* La3Pd4Al4 (Immm): r2SCAN meta-GGA σ_abs/V for a small spherical nanoparticle in water at λ = 400–700 nm 17 μm²/μm³, σ_abs/V for a small spherical nanoparticle in water at λ = 700–1350 nm 5.2 μm²/μm³
* amorphous Hf59Zr41 oxynitride with 39% N: r²SCAN+rVV10 (remark: a learned potential made the glass) mass density 8.080 g/cm3, elastic modulus 157.822 GPa, average cation CN 6.018, bond length averaged over all bonds 2.143 Å, energy of formation ΔEf -2.871 eV per atom
* W3Si2 (P4/mbm), +1% biaxial strain in the (001) plane: vdW-DF-cx density of states N(E) averaged over approximately EF ± 0.2 eV 0.510 states/eV per atom
* cubic Au(111)/cubic AlSb(110), coincidence cell 3: r²SCAN+rVV10 minimum distance across the interface d_min 2.50 Å, interface dipole potential step ΔV 0.650 eV
* intermetallic NbMnPt6 (P4/mmm): r²SCAN + spin-orbit coupling spin magnetisation 0.47 T
* rubidium terbium sulfide RbTbS2 (R-3m), holes: r²SCAN + spin-orbit coupling absolute Seebeck coefficient S(T = 600 K) at doping level N = 1e+18 cm⁻³ 639 μV K⁻¹, absolute Seebeck coefficient S(T = 600 K) at doping level N = 1e+19 cm⁻³ 442 μV K⁻¹, absolute Seebeck coefficient S(T = 600 K) at doping level N = 1e+20 cm⁻³ 255 μV K⁻¹, absolute Seebeck coefficient S(T = 600 K) at doping level N = 1e+21 cm⁻³ 109 μV K⁻¹
* Bi2TeO6 (P21/c), missing Bi atom: r²SCAN with HSE06 band edges unpaired-spin count for q = -2 1, unpaired-spin count for q = -3 0.00
* radium molybdenum fluoride RaMoF6 (R-3m), under biaxial strain of -1% in the (11-20) plane: DFT (PBEsol) largest single-site spin moment (m_max) 1.669 μ_B, strain energy per atom 1.173 meV atom⁻¹, avg. in-plane stress (+ = tension) -0.952 GPa